With r2SCAN, we obtain for Hf3NbMn8 in P3m1 a Hf 5d PDOS at E_F (states/eV/Hf atom) of 0.45, a Nb 4d PDOS at E_F (states/eV/Nb atom) of 0.70 and a Mn 3d PDOS at E_F (states/eV/Mn atom) of 0.36. Calculations on La4GeBi2 in I-42d with r2SCAN+rVV10 yield a G of 28.4 GPa, a Young's modulus of 71.7 GPa, a Poisson's coefficient ν of 0.26, a mass per unit volume of 7.63 g/cm³, a bulk modulus under hydrostatic loading of 49.7 GPa and a universal anisotropy index (5G_V/G_R + K_V/K_R − 6) of 0.37. With PBEsol+DMFT, we obtain for Pd7Cu2 in C2/m a max. long-lived d moment (PM state) of 0.116 μB, a largest instantaneous d-shell magnetic moment of 0.701 μB and a mass enhancement factor of 1.156. Calculations on La5Si2 in C2/c with r2SCAN yield a plasma frequency of 1.65 eV, a v_F,rms of 1.85 ×10⁵ m/s, a bulk resistivity × electron mean free path of 36.0 ×10⁻¹⁶ Ω m², a smallest principal plasma frequency of 1.52 eV, a maximum Drude plasma frequency of 1.84 eV and a ρλ product along the best axis of 31.3 ×10⁻¹⁶ Ω m². With r2SCAN with HSE06 band edges, we obtain for a vacant Al site in AgAl3As2Se2 in P-4m2 (Wyckoff position 2f (0.5, 0.5, 0.26)) a number of unpaired electrons (q = +2) of 1, a number of unpaired electrons (q = +1) of 0.00, a number of unpaired electrons (q = -1) of 0.00, a number of unpaired electrons (q = -2) of 1 and a number of unpaired electrons (q = -3) of 0.00. With r2SCAN, we obtain for Mg3PdBi in P21/m a DOS(E_F) of 0.30 per eV per atom. With r2SCAN, we obtain for Y2Fe3CoSi4 in P-4m2 a d(log moment)/d(log volume) of 4.21 and a bulk modulus under hydrostatic loading of 124 GPa. With PET-OMAD-S (machine-learned potential), we obtain for Si5Ge6C in Pm a Debye temperature from elastic constants of 422.6 K. With r2SCAN, we obtain for the Ba2TiS3Se (010) surface in Immm (7.3 Å thick film) a surface ionization energy of 4.42 eV. Calculations on VSi4C5 in R3m (on the lattice of HfSi4C5) with PBEsol yield a D(E) averaged from about 0.2 eV below to about 0.2 eV above E_F of 0.187 states/eV per atom, a DOS spin polarization near E_F of 57.93 % and a largest on-site spin moment of 0.789 μB. With r2SCAN, we obtain for dichromium boride in Pnma a dip position in the reflection spectrum of 530 nm and a minimum reflectance of the dip of 53 %. Calculations on LaIr2Si in I41/amd with r2SCAN yield a G of 69.6 GPa, a Young's modulus of 184 GPa, a Poisson's coefficient ν of 0.32, a mass per unit volume of 12.1 g/cm³, a bulk modulus under hydrostatic loading of 170 GPa and a universal anisotropy index (5G_V/G_R + K_V/K_R − 6) of 0.14. Calculations on dicalcium cuprate in Immm with revPBE+D3 (remark: in its own antiferromagnetic order) yield a net magnetization of 0.00 μB/atom. Calculations on Ga2SiO4F2 in Pnma with r2SCAN yield a distance to the convex hull of 0.0 meV/atom, an E_coh of 5.26 eV atom⁻¹ and a mass per unit volume of 4.83 g/cm³. Calculations on SiO2 in P21/c with DD-r2SCANH yield a theoretical bandgap energy of 10.48 eV. In the lab, SiO2 (phase not stated) shows a band gap of 9.0 eV (300 K). With r2SCAN, we obtain for VMo4Rh5 in Pmmm a bare intraband plasma frequency ħω_p of 6.68 eV, a lowest principal unscreened plasma frequency of 6.19 eV, a lowest volume plasmon energy E_p of 10.12 eV, a quasi-static Q_LSPR (−ε_1/ε_2) at 633 nm of 0.11, an opaque-surface solar absorptance α_sol of 31 % and a visible light transmittance of a 10 nm film of 9 %.